Mg2Hg5STe6 [R3m, no. 160] was studied in DFT-PBEsol, where its unit cell volume (hexagonal axes, 42 atoms) equals 1373 Å³.
SnSi5 [P-3m1, no. 164] was studied in GFN1-xTB (tight binding), where its unit cell volume equals 280.8 Å³ and its number of atoms in the cell equals 12.
Within MACE-MPA-0 (machine-learned potential), KLiO8I2 [R-3m, no. 166] is found to have a unit cell volume (hexagonal axes) of 638.8 Å³, a number of formula units Z of 3 and a volume per atom of 17.74 Å³.
Within WC, Sc3TiN4 [Pm-3m, no. 221] is found to have a unit cell volume (Z = 1) of 85.28 Å³ and a volume per atom of 10.66 Å³.
Within PBE+D3(BJ), In4Te2SeS [P3m1, no. 156] is found to have a unit cell volume (8 atoms) of 248.9 Å³ and a volume per atom of 31.11 Å³.
Within MACE-MPA-0 (machine-learned potential), Lu2O3 [R-3c, no. 167] is found to have a unit cell volume (hexagonal axes) of 407.5 Å³ and a number of formula units Z of 6.
Within DFT-r2SCAN, RbHf3TiN5 [R-3m, no. 166] is found to have a unit cell volume (hexagonal axes, Z = 6) of 769.2 Å³.
KInSe2 [I-4m2] was studied in DFT-r2SCAN, where its unit cell volume equals 237.0 Å³, its number of formula units Z equals 2 and its volume per atom equals 29.63 Å³.
Within BEEF-vdW, Ta2SnS4Se2 [P3m1] is found to have a unit cell volume of 211.5 Å³ and a number of atoms in the cell of 9.
Within DFT-r2SCAN, Cd10SeSTe8 [Pm, no. 6] is found to have a unit cell volume of 670.9 Å³ and a number of atoms in the cell of 20.
HfCoGe2 [P4/nmm] was studied in WC, where its unit cell volume equals 124.3 Å³ and its number of formula units Z equals 2.
Sn4S6TeSe [Cm, no. 8] was studied in PET-OMAD-S (machine-learned potential), where its unit cell volume equals 584.5 Å³ and its number of atoms in the cell equals 24.
TiSSe [Cc, no. 9] was studied in PET-OMAD-S (machine-learned potential), where its unit cell volume (12 atoms) equals 307.9 Å³.
LiAg2Al [Fm-3m] was studied in DFT-r2SCAN, where its unit cell volume (16 atoms) equals 247.3 Å³ and its volume per atom equals 15.46 Å³.
Within RPBE, NaSmP2S6 [P2_1/c, no. 14] is found to have a unit cell volume (40 atoms) of 990.8 Å³.
Within PET-OMAD-S (machine-learned potential), Cd2MgS2Te [Imm2] is found to have a unit cell volume of 324.7 Å³, a number of formula units Z of 2 and a volume per atom of 27.06 Å³.
Within DFT-HSE06, InAl3O6 [Cm, no. 8] is found to have a unit cell volume (20 atoms) of 210.4 Å³.
GdBi18Sb5Se36 [Pm] was studied in r²SCAN+rVV10, where its unit cell volume equals 1752 Å³, its number of formula units Z equals 1 and its volume per atom equals 29.20 Å³.
C6H8N2O2 [P-1, no. 2] was studied in r²SCAN+rVV10, where its unit cell volume (36 atoms) equals 298.1 Å³.
Ca2NbO4 [I4/mmm, no. 139] was studied in DFT-r2SCAN, where its unit cell volume (14 atoms) equals 189.2 Å³.
Within PET-MAD-S 1.6 (machine-learned potential), TlKF2 [R-3m, no. 166] is found to have a unit cell volume (hexagonal axes) of 242.6 Å³, a number of formula units Z of 3 and a volume per atom of 20.22 Å³.
Ag2PS3 [Imm2, no. 44] was studied in DFT-r2SCAN, where its unit cell volume equals 256.4 Å³ and its number of atoms in the cell equals 12.
Ag3PtAlGa [Pm, no. 6] was studied in DFT-r2SCAN, where its unit cell volume (12 atoms) equals 194.3 Å³ and its volume per atom equals 16.19 Å³.
2H-CuAlO2 [P6_3/mmc, no. 194] was studied in PBEsol+D3(BJ), where its unit cell volume equals 77.57 Å³ and its number of formula units Z equals 2.
zinc-blende SiSn was studied in MACE-MPA-0 (machine-learned potential), where its unit cell volume equals 218.3 Å³ and its number of formula units Z equals 4.
Within DFT-PBEsol, Sr2ZrNbO6 [P4/mmm, no. 123] is found to have a unit cell volume (10 atoms) of 135.5 Å³.
Within DFT-r2SCAN, SnSb [F-43m, no. 216] is found to have a unit cell volume of 319.1 Å³ and a number of formula units Z of 4.
Ta4MnSi [P4/mcc, no. 124] was studied in DFT-PBEsol, where its unit cell volume equals 189.9 Å³, its number of atoms in the cell equals 12 and its volume per atom equals 15.82 Å³.
Ba2Nb5O9 [P4/mmm, no. 123] was studied in DFT-PBEsol, where its unit cell volume equals 209.8 Å³, its number of atoms in the cell equals 16 and its volume per atom equals 13.11 Å³.
Within r²SCAN+U, BaLaCoO4 [I4mm] is found to have a unit cell volume of 196.7 Å³, a number of atoms in the cell of 14 and a volume per atom of 14.05 Å³.
CsErCdTe3 [Cmcm, no. 63] was studied in DFT-r2SCAN, where its unit cell volume equals 909.1 Å³ and its number of atoms in the cell equals 24.
SrPtBi3 [Pmn2_1, no. 31] was studied in r²SCAN+rVV10, where its unit cell volume (10 atoms) equals 297.9 Å³ and its volume per atom equals 29.79 Å³.